Computed values

Compound & Symmetry & Theory & Result \\
\hline
orthorhombic AlAu & Pnma & r²SCAN & cell volume 138.1 Å³; number of atoms in the cell 8 \\
orthorhombic VMn2OF5 & Pmn21 & r2SCAN+U & cell volume 224.3 Å³; number of formula units Z 2 \\